DFT results

[r2SCAN+rVV10] monoclinic C8H10Cl2MnN4O2 (C2/c, No. 15): elastic constant (C11) = 20.3 GPa, elastic constant (C12) = 15.0 GPa, elastic constant (C13) = 14.3 GPa, elastic constant (C22) = 25.5 GPa, elastic constant (C23) = 12.7 GPa, elastic constant (C33) = 27.5 GPa
[r²SCAN] tetragonal Cu2Sc3Zn (P4/mmm, No. 123): elastic constant (C11) = 134 GPa, elastic constant (C12) = 68.5 GPa, elastic constant (C13) = 71.5 GPa, elastic constant (C33) = 127 GPa, elastic constant (C44) = 61.0 GPa, elastic constant (C66) = 59.5 GPa
[r2SCAN+rVV10] monoclinic C6H12CaO12Zn (C2/c, No. 15): elastic constant (C44) = 18.8 GPa, elastic constant (C55) = 10.7 GPa, elastic constant (C66) = 13.4 GPa, elastic constant (C15) = -3.0 GPa, elastic constant (C25) = 2.8 GPa, elastic constant (C35) = -2.9 GPa
[r²SCAN] orthorhombic Al4CeNi (Cmcm, No. 63): elastic constant (C11) = 181 GPa, elastic constant (C12) = 30.3 GPa, elastic constant (C13) = 64.7 GPa, elastic constant (C22) = 172 GPa, elastic constant (C23) = 42.8 GPa, elastic constant (C33) = 161 GPa
[r2SCAN+rVV10] monoclinic IrNiSe4 (C2/m, No. 12): elastic constant (C46) = -10.7 GPa
[r2SCAN+rVV10] monoclinic CH2HgN5 (P21/c, No. 14): elastic constant (C44) = 6.4 GPa, elastic constant (C55) = 29.9 GPa, elastic constant (C66) = 10.2 GPa, elastic constant (C15) = 24.3 GPa, elastic constant (C25) = 19.0 GPa, elastic constant (C35) = 10.2 GPa
[r²SCAN] Mn2Pd3Au6 (C2/m): elastic constant (C44) = 55.8 GPa, elastic constant (C55) = 39.7 GPa, elastic constant (C66) = 55.2 GPa, elastic constant (C15) = -13.0 GPa, elastic constant (C25) = -1.0 GPa, elastic constant (C35) = 15.2 GPa
[r²SCAN] NbPt5Zn4 (P4/mmm): elastic constant (C11) = 349 GPa, elastic constant (C12) = 107 GPa, elastic constant (C13) = 171 GPa, elastic constant (C33) = 253 GPa, elastic constant (C44) = 96.1 GPa, elastic constant (C66) = 62.8 GPa
[r²SCAN] monoclinic Ba3CuO9Sb2 (C2/m, No. 12) (remark: elastically unstable): elastic constant (C11) = 272 GPa, elastic constant (C12) = 78.9 GPa, elastic constant (C13) = 75.5 GPa, elastic constant (C22) = 240 GPa, elastic constant (C23) = 69.4 GPa, elastic constant (C33) = 271 GPa
[r²SCAN] orthorhombic Ge2Hf (Fddd, No. 70): elastic constant (C44) = 62.3 GPa, elastic constant (C55) = 85.5 GPa, elastic constant (C66) = 92.6 GPa
[r²SCAN] monoclinic Ag3Cr2MnSe6 (C2/m, No. 12): elastic constant (C44) = 10.4 GPa, elastic constant (C55) = 11.3 GPa, elastic constant (C66) = 34.8 GPa, elastic constant (C15) = -4.8 GPa, elastic constant (C25) = 5.6 GPa, elastic constant (C35) = 0.5 GPa
[r²SCAN] orthorhombic Ga2InNi (Cmcm, No. 63): elastic constant (C11) = 126 GPa, elastic constant (C12) = 77.5 GPa, elastic constant (C13) = 81.6 GPa, elastic constant (C22) = 187 GPa, elastic constant (C23) = 50.9 GPa, elastic constant (C33) = 153 GPa
[r²SCAN] cubic Cu4HfIr (F-43m, No. 216): elastic constant (C11) = 314 GPa, elastic constant (C12) = 145 GPa, elastic constant (C44) = 65.3 GPa
[r²SCAN] tetragonal AuGe2Pd7 (I4/mmm, No. 139): elastic constant (C11) = 210 GPa, elastic constant (C12) = 141 GPa, elastic constant (C13) = 136 GPa, elastic constant (C33) = 211 GPa, elastic constant (C44) = 52.0 GPa, elastic constant (C66) = 67.7 GPa
[r²SCAN] monoclinic O12Rh2Se4Sr (P2/m, No. 10): elastic constant (C44) = 31.1 GPa, elastic constant (C55) = 45.4 GPa, elastic constant (C66) = 23.3 GPa, elastic constant (C15) = -10.3 GPa, elastic constant (C25) = 3.9 GPa, elastic constant (C35) = 4.5 GPa
[r²SCAN] orthorhombic CrN (Pmmn, No. 59): elastic constant (C44) = 53.8 GPa, elastic constant (C55) = 63.9 GPa, elastic constant (C66) = 66.9 GPa
[r²SCAN] monoclinic AsBe2P3Sn2 (C2, No. 5): elastic constant (C11) = 144 GPa, elastic constant (C12) = 50.3 GPa, elastic constant (C13) = 33.3 GPa, elastic constant (C22) = 128 GPa, elastic constant (C23) = 51.4 GPa, elastic constant (C33) = 144 GPa
[r²SCAN] tetragonal LaNRuSi (P4/nmm, No. 129): elastic constant (C11) = 217 GPa, elastic constant (C12) = 101 GPa, elastic constant (C13) = 137 GPa, elastic constant (C33) = 276 GPa, elastic constant (C44) = 78.0 GPa, elastic constant (C66) = 75.4 GPa
[r2SCAN+U] triclinic F5FeZn (P-1, No. 2): elastic constant (C24) = -21.8 GPa, elastic constant (C25) = 3.9 GPa, elastic constant (C26) = -9.3 GPa, elastic constant (C34) = 3.5 GPa, elastic constant (C35) = -14.3 GPa, elastic constant (C36) = -14.8 GPa
[r²SCAN] TaV2Sb (Ama2): elastic constant (C44) = 120 GPa, elastic constant (C55) = 70.4 GPa, elastic constant (C66) = 75.0 GPa
[r²SCAN] La3NiGe2 (Pnma): elastic constant (C44) = 40.1 GPa, elastic constant (C55) = 33.8 GPa, elastic constant (C66) = 32.6 GPa
[r²SCAN] tetragonal C4CoHgN4S4 (I-4, No. 82): elastic constant (C11) = 28.2 GPa, elastic constant (C12) = 6.4 GPa, elastic constant (C13) = 6.9 GPa, elastic constant (C33) = 6.4 GPa, elastic constant (C44) = 4.7 GPa, elastic constant (C66) = 2.7 GPa
[r²SCAN] monoclinic Cu2FePt8 (C2/m, No. 12): elastic constant (C46) = -1.4 GPa
[r²SCAN] triclinic Ga2MnS2Se2 (P1, No. 1): elastic constant (C45) = -0.3 GPa, elastic constant (C46) = 1.0 GPa, elastic constant (C56) = -0.3 GPa
[r²SCAN] Ba9Sn3N2 (P-3m1): elastic constant (C11) = 51.1 GPa, elastic constant (C12) = 13.9 GPa, elastic constant (C13) = 11.2 GPa, elastic constant (C33) = 53.0 GPa, elastic constant (C44) = 17.0 GPa, elastic constant (C14) = -1.4 GPa
[r2SCAN+rVV10] orthorhombic KSe6Th2 (Immm, No. 71): elastic constant (C11) = 105 GPa, elastic constant (C12) = 25.1 GPa, elastic constant (C13) = 25.6 GPa, elastic constant (C22) = 134 GPa, elastic constant (C23) = 22.5 GPa, elastic constant (C33) = 48.7 GPa
[r²SCAN] tetragonal PrScSi (I4/mmm, No. 139): elastic constant (C11) = 123 GPa, elastic constant (C12) = 47.0 GPa, elastic constant (C13) = 36.9 GPa, elastic constant (C33) = 145 GPa, elastic constant (C44) = 42.3 GPa, elastic constant (C66) = 69.4 GPa
[r2SCAN+rVV10 and r2SCAN] orthorhombic Se (C2221, No. 20): elastic constant (C44) = 13.6 GPa, elastic constant (C55) = 3.1 GPa, elastic constant (C66) = 4.0 GPa
[r²SCAN] orthorhombic F3Sr (Cmcm, No. 63): elastic constant (C11) = 113 GPa, elastic constant (C12) = 81.4 GPa, elastic constant (C13) = 23.9 GPa, elastic constant (C22) = 106 GPa, elastic constant (C23) = 42.4 GPa, elastic constant (C33) = 87.8 GPa
[r2SCAN+rVV10] Tl2HgSnSe4 (I-42m): elastic constant (C11) = 47.6 GPa, elastic constant (C12) = 20.4 GPa, elastic constant (C13) = 19.0 GPa, elastic constant (C33) = 72.6 GPa, elastic constant (C44) = 13.0 GPa, elastic constant (C66) = 13.0 GPa
[r²SCAN] orthorhombic IrNiW2 (Pmm2, No. 25): elastic constant (C11) = 587 GPa, elastic constant (C12) = 182 GPa, elastic constant (C13) = 198 GPa, elastic constant (C22) = 594 GPa, elastic constant (C23) = 209 GPa, elastic constant (C33) = 529 GPa
[r²SCAN] tetragonal Au4La2MgZn3 (P-4m2, No. 115): elastic constant (C11) = 100 GPa, elastic constant (C12) = 70.2 GPa, elastic constant (C13) = 80.0 GPa, elastic constant (C33) = 107 GPa, elastic constant (C44) = 27.4 GPa, elastic constant (C66) = 9.1 GPa